Simulation summary

Sr2ZnBiSb [P21/m] | r2SCAN+rVV10 | n(Sb 5s) per atom summed over filled states 1.8 | Sb 5s-band center vs. E_F (occupied states) -8.72 eV | n(Sb 5p) per atom summed over filled states 4.8 | Sb 5p-band center vs. E_F (occupied states) -1.57 eV
trigonal AcPdTeO6 [P-31c, No. 163] | r²SCAN | n(Te 5s) per atom summed over filled states 0.7 | centre of gravity of the occupied Te 5s states with respect to the top of the valence band -10.44 eV | n(Te 5p) per atom summed over filled states 1.2 | centre of gravity of the occupied Te 5p states with respect to the top of the valence band -6.67 eV | n(O 2p) per atom summed over filled states 4.9 | centre of gravity of the occupied O 2p states with respect to the top of the valence band -3.88 eV
orthorhombic YCoAl [Pnma, No. 62] | r²SCAN | n(Y 4d) per atom summed over filled states 2.2 | Y 4d-band center vs. E_F (occupied states) -1.96 eV | n(Co 3d) per atom summed over filled states 7.9 | Co 3d-band center vs. E_F (occupied states) -1.84 eV | n(Al 3p) per atom summed over filled states 2.4 | Al 3p-band center vs. E_F (occupied states) -2.24 eV
monoclinic C2H13B11KNO [C2/m, No. 12] | r2SCAN+rVV10 | n(O 2p) per atom summed over filled states 4.7 | centre of gravity of the occupied O 2p states with respect to the top of the valence band -2.62 eV | n(N 2p) per atom summed over filled states 3.9 | centre of gravity of the occupied N 2p states with respect to the top of the valence band -5.29 eV | n(H 1s) per atom summed over filled states 0.9 | centre of gravity of the occupied H 1s states with respect to the top of the valence band -3.22 eV